Within r²SCAN, AlMnIr₂ (P4/mmm) is found to have a number of electrons in occupied 5d states per Ir atom of 8.1, a centre of gravity of the occupied Ir 5d states with respect to the Fermi energy of -3.46 eV, a number of electrons in occupied 3d states per Mn atom of 5.5, a centre of gravity of the occupied Mn 3d states with respect to the Fermi energy of -2.98 eV, a number of electrons in occupied 3p states per Al atom of 2.3 and a centre of gravity of the occupied Al 3p states with respect to the Fermi energy of -4.84 eV.

Within r²SCAN, Mg17Zn11Al (Cm) is found to have a mean Mg Bader volume of 7.8 Å³, a mean Zn Bader volume of 33.0 Å³ and a mean Al Bader volume of 33.9 Å³.

Within r2SCAN + spin-orbit coupling, Al₂RhCr (Fm-3m) is found to have an orbital moment μL of Rh for spins parallel to the a axis of -0.002 μ_B and an orbital moment μL of Al for spins parallel to the a axis of 0.002 μ_B.

La2LuScO6 (P21/c) was studied in r²SCAN, where its average volume per atom equals 14 Å3/atom.

GaFe₂Zr₂ (P4/mbm) was studied in r²SCAN, where its intensity reflection coefficient at 450 nm equals 53 %, its intensity reflection coefficient at 550 nm equals 55 %, its intensity reflection coefficient at 633 nm equals 55 % and its intensity reflection coefficient at 650 nm equals 55 %.

Within r2SCAN+rVV10, PuCuRbCl₅ (C2/c) is found to have a hole effective mass perpendicular to the bc plane of 10 m₀, a hole effective mass along the b axis of 13 m₀ and an effective mass of holes in the c direction of 17 m₀.

CoSc₆Sb₂ (P-62m) was studied in r²SCAN, where its magnetic moment at the Co site equals 1.08 μ_B.

IrRh₂Mg₆ (P-3m1) was studied in r²SCAN, where its mean Mg Bader volume equals 6.3 Å³, its mean Rh Bader volume equals 39.8 Å³ and its mean Ir Bader volume equals 31.4 Å³.

Zn₃As₂O₈ (C2/c) was studied in r²SCAN, where its number of electrons in occupied 2p states per O atom equals 5.1 and its occupied O 2p band centre relative to the VBM equals -2.54 eV.

A Biᵢ center in InBi₃O₆ (R-3) was studied in r2SCAN with HSE06 band edges (remark: further charges may be stable), where its zero-phonon transition energy for hole capture by the q = +1 defect equals 1.78 eV, its E_rel (h⁺ capture at q = +1) equals 0.83 eV, its avg. phonon energy (h⁺ capture at q = +1) equals 41 meV, its lower bound on the Huang–Rhys factor S for hole capture in charge state +1 equals 20.5, its classical nonradiative hole-trapping barrier (defect charge +1 before capture) equals 0.27 eV and its luminescence band maximum for radiative capture of a hole by the defect with charge +1 equals 0.95 eV.

Within r2SCAN + spin-orbit coupling, mobile holes (h⁺) in TiAgF₅ (Immm) is found to have a thermopower S with 1e+18 carriers/cm³ at 300 K of 761 μV K⁻¹, a thermopower S with 1e+19 carriers/cm³ at 300 K of 563 μV K⁻¹, a thermopower S with 1e+20 carriers/cm³ at 300 K of 366 μV K⁻¹ and a thermopower S with 1e+21 carriers/cm³ at 300 K of 181 μV K⁻¹.

Ni₂YCa (R3m) was studied in r2SCAN+rVV10, where its E_exfol equals 75.4 meV/Å^2, its energy cost per atom of exfoliating a layer equals 253 meV per atom, its density of states D(EF) of the free-standing layer equals 0.70 per eV per atom, its vacuum level difference between the two sides of the monolayer equals 0.12 eV and its net magnetic moment of the monolayer equals 0.95 μB per formula unit.

Within r²SCAN, the GaN–amorphous Al₀.₇Ti₀.₃O₁.₆₅ interface (remark: a learned potential made the glass) is found to have a density of the insulating layer of 3.057 g/cm^3 and an optical dielectric constant of the insulator of 3.242.

A Zr_La center in La₃Ba₄F₁₇ (P1) (position 1a, x/a = 0.2, y/b = 0.89, z/c = 0.35) was studied in r2SCAN with HSE06 band edges, where its number of unpaired electrons (q = +1) equals 0.00, its number of unpaired electrons (q = 0) equals 1, its number of unpaired electrons (q = -1) equals 0.00 and its number of unpaired electrons (q = -2) equals 1.

AgPt₂B (R-3m) was studied in r²SCAN, where its intensity reflection coefficient at 450 nm equals 41 %, its intensity reflection coefficient at 550 nm equals 48 %, its intensity reflection coefficient at 633 nm equals 61 % and its intensity reflection coefficient at 650 nm equals 62 %.

Within r2SCAN+rVV10, PtTe₂ (P6₃mc) is found to have an imaginary dielectric function ε2 (interband only) at 0.5 eV of 11, an imaginary dielectric function ε2 (interband only) at 0.75 eV of 22, an imaginary dielectric function ε2 (interband only) at 1 eV of 28, an imaginary dielectric function ε2 (interband only) at 1.25 eV of 26, an imaginary dielectric function ε2 (interband only) at 1.5 eV of 32 and an imaginary dielectric function ε2 (interband only) at 2 eV of 23.

C15H14N4O6 (P-1) was studied in r2SCAN+rVV10 shifted to the HSE06 gap, where its long-wavelength limit of the optical refractive index n∞ equals 2.03, its electronic contribution to the dielectric constant equals 4.12, its refractive index at 589 nm equals 2.52, its birefringence Δn at long wavelengths equals 0.911, its 589 nm birefringence equals 1.608 and its direct absorption edge (α = 1 μm⁻¹) equals 2.24 eV.

Pt₂S₃ (R-3m) was studied in HSE06 + spin-orbit coupling, where its Seebeck coefficient at zero doping and T = 300 K equals 5 μV K⁻¹, its Seebeck coefficient at zero doping and T = 600 K equals 10 μV K⁻¹ and its Seebeck coefficient at zero doping and T = 900 K equals 15 μV K⁻¹.

Within HSE, GaMg₂PN₄ (Pmn2₁) is found to have a calculated minimum direct energy gap of 4.09 eV.

Pt₃Mg₂Sc₂ (R-3m) was studied in r²SCAN, where its modulus of elasticity in shear equals 41.9 GPa, its tensile modulus equals 111 GPa, its ν equals 0.33, its ρ_calc equals 9.28 g/cm^3, its bulk modulus −V(∂P/∂V) equals 108 GPa and its universal anisotropy index A^U equals 0.32.

LaCuOSe (P4/nmm) was studied in r2SCAN + spin-orbit coupling, where its Seebeck coefficient at zero doping and T = 900 K equals -361 μV K⁻¹.

a-TiO₂–PbO (59 mol% TiO₂, 41 mol% PbO) was studied in r2SCAN+rVV10 (remark: a learned potential made the glass), where its harmonic vibrational heat capacity per unit mass at 500 K equals 0.420 kJ/(kg K) and its harmonic vibrational heat capacity per unit mass at 600 K equals 0.433 kJ/(kg K).

An O_As center in AlIn₇As₈ (F-43m) (lattice site 16e (0.88, 0.88, 0.88), growth environment where the defect forms most readily) was studied in r2SCAN+rVV10 with HSE06 band edges (remark: further charges may be stable), where its E_form at the VBM (q = +1) equals 2.92 eV and its E_form at the VBM (q = 0) equals 3.61 eV.

Within r2SCAN+rVV10, Al₂C (P-3m1) is found to have an average volume per atom of 14 Å3/atom.